## LaZrSn in P4/nmm, #129
r2SCAN results
density: 6.57 g/cm³

## LaCo$_6$Sn$_4$ in P$\bar{6}$m2, #187
r2SCAN results
density: 8.28 g/cm³

## BaZn3 in P4/mmm
PBEsol results
density: 6.424 g/cm³
mean distance to the nearest neighbour: 2.847 Å
lattice constant a: 3.408 Å
lattice constant c: 7.423 Å
mean distance from the Zn site to its first shell of neighbours: 3.047 Å

## Se-S-As-Te glass (31 at.% S, 19 at.% As and 13 at.% Te, balance Se)
r²SCAN+rVV10 results
remark: a learned potential made the glass
density: 3.97 g/cm³

## GdAgO in P4/nmm, #129
PBEsol results
density: 8.489 g/cm³
mean distance to the nearest neighbour: 2.448 Å
lattice constant a: 3.843 Å
lattice constant c: 7.446 Å
mean distance from the Gd site to its 4 nearest neighbours: 2.236 Å

## BC$_8$N in Cc, #9
r2SCAN results
density: 2.17 g/cm³
energy above competing phases: 56 meV/atom
cohesive energy: 7.41 eV/atom

## Si$_{32.4}$Mg$_{7.1}$O$_{37.5}$N$_{23}$ glass
a learned potential results
density: 2.661 g/cm³
number density: 79.922 atoms/nm³
mean coordination of the cations: 4.106

## ZnO (zinc oxide) in I4/mcm, #140
r2SCAN results
density: 5.33 g/cm³
energy above competing phases: 143 meV/atom
cohesive energy: 3.62 eV/atom
experimental value: ZnO (P63mc): cohesive energy = 174 kcal/mol; ZnO (zincite, P63mc): density = 5.66 g/cm³ (293 K)